Ba2Ag3Ga in Imm2; r2SCAN; Ga 4p PDOS per atom integrated over occupied states 2.9; band center ε_4p − EF of occupied Ga states -1.54 eV
FrMg4Sb3 in P4/mmm; r²SCAN+rVV10; Sb 5s PDOS per atom integrated over occupied states 1.8; mean energy of the filled antimony 5s states measured from the valence band edge -8.65 eV; Sb 5p PDOS per atom integrated over occupied states 4.8; mean energy of the filled antimony 5p states measured from the valence band edge -1.69 eV
RbKIn2I4 in P2/m; r²SCAN+rVV10; Rb 4p PDOS per atom integrated over occupied states 6.0; mean energy of the filled rubidium 4p states measured from the valence band edge -10.46 eV; K 3p PDOS per atom integrated over occupied states 6.0; mean energy of the filled potassium 3p states measured from the valence band edge -13.47 eV; In 5s PDOS per atom integrated over occupied states 2.0; mean energy of the filled indium 5s states measured from the valence band edge -2.57 eV
HfFeRhGa in F-43m; r2SCAN; Hf 5d PDOS per atom integrated over occupied states 3.0; band center ε_5d − EF of occupied Hf states -3.15 eV; Fe 3d PDOS per atom integrated over occupied states 7.0; band center ε_3d − EF of occupied Fe states -1.65 eV; Rh 4d PDOS per atom integrated over occupied states 8.3; band center ε_4d − EF of occupied Rh states -3.51 eV
Ti2V4Zn3N3 in C2/c; r2SCAN; N 2p PDOS per atom integrated over occupied states 4.1; band center ε_2p − EF of occupied N states -6.22 eV
Ag8Au2Zn3 in P-1; r2SCAN; Ag 4d PDOS per atom integrated over occupied states 9.9; band center ε_4d − EF of occupied Ag states -4.90 eV; Au 5d PDOS per atom integrated over occupied states 9.8; band center ε_5d − EF of occupied Au states -4.38 eV; Zn 3d PDOS per atom integrated over occupied states 10; band center ε_3d − EF of occupied Zn states -7.70 eV
Nb6CrRu in I4/mmm; r2SCAN; Nb 4d PDOS per atom integrated over occupied states 4.2; band center ε_4d − EF of occupied Nb states -2.04 eV; Cr 3d PDOS per atom integrated over occupied states 5.2; band center ε_3d − EF of occupied Cr states -1.36 eV; Ru 4d PDOS per atom integrated over occupied states 7.2; band center ε_4d − EF of occupied Ru states -3.05 eV
NiSc2B4O10 in P21/c; r²SCAN+U; Ni 3d PDOS per atom integrated over occupied states 8.2; mean energy of the filled nickel 3d states measured from the valence band edge -2.63 eV; Sc 3d PDOS per atom integrated over occupied states 1.1; mean energy of the filled scandium 3d states measured from the valence band edge -3.44 eV; B 2p PDOS per atom integrated over occupied states 1.0; mean energy of the filled boron 2p states measured from the valence band edge -6.16 eV
Ba2Zr6BCl17 in I4/m; r²SCAN+rVV10; Ba 5p PDOS per atom integrated over occupied states 6.0; mean energy of the filled barium 5p states measured from the valence band edge -13.71 eV; Zr 4d PDOS per atom integrated over occupied states 2.8; B 2p PDOS per atom integrated over occupied states 2.5; mean energy of the filled boron 2p states measured from the valence band edge -1.98 eV; Cl 3p PDOS per atom integrated over occupied states 5.5
SrCu2In3 in P6/mmm; r2SCAN; Cu 3d PDOS per atom integrated over occupied states 9.8; band center ε_3d − EF of occupied Cu states -3.15 eV; In 5s PDOS per atom integrated over occupied states 1.2; band center ε_5s − EF of occupied In states -5.92 eV; In 5p PDOS per atom integrated over occupied states 2.6; band center ε_5p − EF of occupied In states -2.95 eV
BaAuGe in P213; r2SCAN; Ge 4p PDOS per atom integrated over occupied states 3.6; band center ε_4p − EF of occupied Ge states -2.43 eV
wurtzite InSb; r²SCAN+rVV10; In 5s PDOS per atom integrated over occupied states 1.1; mean energy of the filled indium 5s states measured from the valence band edge -6.02 eV; In 5p PDOS per atom integrated over occupied states 1.8; Sb 5s PDOS per atom integrated over occupied states 1.5; mean energy of the filled antimony 5s states measured from the valence band edge -9.43 eV; Sb 5p PDOS per atom integrated over occupied states 3.5
Cu2AuAsSe4 in I-42m; r2SCAN; Cu 3d PDOS per atom integrated over occupied states 9.7; band center ε_3d − EF of occupied Cu states -2.37 eV; Au 5d PDOS per atom integrated over occupied states 9.7; band center ε_5d − EF of occupied Au states -3.75 eV; As 4s PDOS per atom integrated over occupied states 1.7; band center ε_4s − EF of occupied As states -12.42 eV
KCuThS3 in Cmcm; r2SCAN; K 3p PDOS per atom integrated over occupied states 6.0; mean energy of the filled potassium 3p states measured from the valence band edge -13.41 eV; Cu 3d PDOS per atom integrated over occupied states 9.7; mean energy of the filled copper 3d states measured from the valence band edge -1.51 eV; Th 6d PDOS per atom integrated over occupied states 2.3; Th 5f PDOS per atom integrated over occupied states 0.7
Hf4Ga2CN in P-3m1; r2SCAN; C 2p PDOS per atom integrated over occupied states 3.3; band center ε_2p − EF of occupied C states -3.55 eV; N 2p PDOS per atom integrated over occupied states 4.0; band center ε_2p − EF of occupied N states -5.91 eV
MgHf2MnIr2Al2 in P-4m2; r2SCAN; Al 3p PDOS per atom integrated over occupied states 2.7; band center ε_3p − EF of occupied Al states -3.62 eV
VCrCoSi in F-43m; r2SCAN; Si 3p PDOS per atom integrated over occupied states 3.0; band center ε_3p − EF of occupied Si states -4.62 eV
In2CrF8 in C2/m; r²SCAN+U; In 5s PDOS per atom integrated over occupied states 0.4; mean energy of the filled indium 5s states measured from the valence band edge -8.96 eV; In 5p PDOS per atom integrated over occupied states 0.5; mean energy of the filled indium 5p states measured from the valence band edge -7.31 eV; Cr 3d PDOS per atom integrated over occupied states 4.3; mean energy of the filled chromium 3d states measured from the valence band edge -1.68 eV
weberite-type La3TaO7 in Cmcm; r2SCAN; La 5d PDOS per atom integrated over occupied states 1.1; mean energy of the filled lanthanum 5d states measured from the valence band edge -2.11 eV; La 4f PDOS per atom integrated over occupied states 0.2; mean energy of the filled lanthanum 4f states measured from the valence band edge -1.07 eV; Ta 5d PDOS per atom integrated over occupied states 2.3; mean energy of the filled tantalum 5d states measured from the valence band edge -3.39 eV
C24H46Cl2P2Pd in P-1; r²SCAN+rVV10; Cl 3p PDOS per atom integrated over occupied states 5.5; mean energy of the filled chlorine 3p states measured from the valence band edge -1.75 eV
CaCeY2N4 in P2/m; r2SCAN; N 2p PDOS per atom integrated over occupied states 4.2; mean energy of the filled nitrogen 2p states measured from the valence band edge -1.47 eV
Ba2Pd4In3Sn in P-4m2; r2SCAN; In 5p PDOS per atom integrated over occupied states 2.1; band center ε_5p − EF of occupied In states -2.32 eV; Sn 5s PDOS per atom integrated over occupied states 1.5; band center ε_5s − EF of occupied Sn states -7.23 eV; Sn 5p PDOS per atom integrated over occupied states 2.9; band center ε_5p − EF of occupied Sn states -2.48 eV
AuCrGeS3 in Cmcm; r2SCAN; Ge 4p PDOS per atom integrated over occupied states 2.0; S 3p PDOS per atom integrated over occupied states 4.6; mean energy of the filled sulfur 3p states measured from the valence band edge -3.56 eV
AgC4O2Br2 in P21/c; r²SCAN+rVV10; Br 4p PDOS per atom integrated over occupied states 4.9; mean energy of the filled bromine 4p states measured from the valence band edge -3.07 eV